First-principles data

1. Sr3Ni2Zn4 (C2/m): r2SCAN worst-axis ρ_0λ 34.8 ×10⁻¹⁶ Ω m²
2. manganese(II) phosphide (P-3m1, No. 164): r2SCAN formation energy -0.53 eV/atom
3. Zr4SiC2Sb (P-6m2): r2SCAN reflectance (λ = 450 nm) 47 %, reflectance (λ = 550 nm) 48 %, reflectance (λ = 633 nm) 50 %, reflectance (λ = 650 nm) 51 %
4. Au3Sb (Pnma, No. 62): r2SCAN color coordinate L* 87, CIELAB a* (+ red, − green) 1, yellowness (b*) 4, metric chroma C*_ab 4
5. Hf3Ir2Ga3 (P-62m, No. 189): r2SCAN width of the energy range where the principal components of Re ε differ in sign 0.00 eV, avg. Im ε_inter for λ from 800 to 2500 nm 52
6. ZrSi2 on GaSb(001): r2SCAN interfacial energy 0.526 J/m²
7. Sr2OSe (Pmmn, No. 59): HSE06 computed bandgap energy 3.21 eV
8. Eu5O4(SeO3)2Br3 (C2/m, No. 12): r2SCAN magnetization M 1.50 μ_B/atom
9. K4YNp3Se8 (R-3m): r2SCAN+rVV10 formation energy -1.87 eV/atom
10. BaSr2CaTe4 (P2/m, No. 10), calculated at 300 K: r2SCAN+rVV10 median mean free path Λ of thermal energy carriers 28 nm, v_median of heat-carrying phonons 1.7 km/s, median phonon scattering time for heat-carrying modes 15 ps
11. Pt3Bi2Te2 (C2/m, No. 12): r2SCAN mean atomic volume 24.3 Å³/atom
12. Dy2Al3Ge4 (Cmce): r2SCAN (remark: metallic, and in good metals electrons carry most of the heat) B/G ratio 1.95, longitudinal sound velocity 4.57 km/s, sound velocity v_T (shear mode) 2.52 km/s, Debye-averaged speed of sound 2.81 km/s, Debye characteristic temperature 313 K, theoretical minimum κ_L 0.75 W/mK
13. Sc2GeS4 (C2/m, No. 12): PBEsol mean atomic volume 20.9 Å³/atom
14. VW3CN3 (P3m1), neutral N interstitial, 32-atom cell: PBEsol mean density of states in a window of roughly ±0.4 eV centred on E_F 0.334 states/eV per atom
15. MgNbOsAl (F-43m, No. 216), calculated at 600 K: r2SCAN phonon frequency at which cumulative κ_lat reaches 50% of the total 80 cm⁻¹, phonon frequency at which cumulative κ_lat reaches 90% of the total 156 cm⁻¹
16. BaLaSn (I4/mmm, No. 139): r2SCAN ε_2^inter(3 eV) 8.4, ε_2^inter(5 eV) 6.1
17. Au4InGaBi2 (P2/m, No. 10): r2SCAN partial DOS of Au 5d states at E_F per eV and Au atom 0.092, partial DOS of In 5s states at E_F per eV and In atom 0.14, partial DOS of In 5p states at E_F per eV and In atom 0.38, partial DOS of Ga 4s states at E_F per eV and Ga atom 0.097, partial DOS of Ga 4p states at E_F per eV and Ga atom 0.47, partial DOS of Bi 6s states at E_F per eV and Bi atom 0.029
18. BaAu2GaSn (I-4m2): r2SCAN DOS(E_F) 0.46 per eV per atom
19. DyWO4Br (P-1): HSE06 (remark: 4f levels left out) computed bandgap energy 3.70 eV
20. Na2NpPuCl8 (P2/m, No. 10): r2SCAN+U ΔE_hull 50 meV per atom, ρ 3.82 g/cc
21. SrLaAgSi3 (Fmmm): r2SCAN SC gap 0.36 meV, superconducting gap spread 52 %, London penetration length 86 nm, SC coherence length (ξ) 150 nm, Sommerfeld constant γ including the electron-phonon factor (1 + λ) 11 mJ/(K² mol of formula units), DOS at E_F summed over both spin channels 0.48 per eV per atom
22. Fm-3m RbCl(110) on F-43m SiC(110): r2SCAN+rVV10 with HSE06 band edges hole barrier from RbCl into SiC -3.17 eV, electron barrier from SiC into RbCl 0.89 eV
23. Zn2SnO4 (P4122), neutral Zn vacancy, site 4a at 0 0.22 0, Zn-rich: r2SCAN ΔE_f without atomic relaxation 6.92 eV, total magnetic moment change ΔM 2 μ_B
24. Ag3Zn5Al3 (P3m1, No. 156): r2SCAN, from the Fermi surface average unscreened plasma frequency 6.54 eV
25. C3H3F3LiNO3S (P2_1/c, No. 14): r2SCAN+rVV10 ⟨q_Bader⟩(Li) 0.91 e, ⟨q_Bader⟩(C) 0.97 e, ⟨q_Bader⟩(O) -1.42 e, ⟨q_Bader⟩(N) -1.40 e, ⟨q_Bader⟩(H) 0.12 e, ⟨q_Bader⟩(S) 3.51 e
26. NaInS2 (R-3m, No. 166), electron transport: HSE06 with spin–orbit coupling maximum S²σ/τ at 300 K 8.6 ×10¹⁰ W/(m K² s), maximum S²σ/τ at 600 K 25 ×10¹⁰ W/(m K² s), maximum S²σ/τ at 900 K 48 ×10¹⁰ W/(m K² s)
27. Cs3CuBr5 (I422): r2SCAN+U+rVV10 ΔE_hull 17 meV per atom, ρ 4.21 g/cc
28. Li2CaMoF8 (I-4): r2SCAN+U absolute difference between majority- and minority-spin VBM energies 2.46 eV, energy separation between the spin-up and spin-down conduction band minima 0.20 eV
29. Al(NO3)(SeO4)·7H2O (P-1, No. 2): r2SCAN+rVV10 ΔE_hull 0.0 meV per atom, cohesion energy 3.85 eV/atom, ρ 2.17 g/cc
30. Y3Pt3Ga8 (C2/m): r2SCAN DOS at E_F with SOC 0.31 per eV per atom
31. Cs3Au3P2 (R-3m, No. 166): PBEsol, with the gap widened to HSE06's optical dielectric constant ε_∞ with the gap opened to match HSE06 6.4, static dielectric constant ε_0 with a scissor correction to the HSE06 gap 13.1
32. L12 TmIn3: optB86b-vdW formation energy -0.40 eV/atom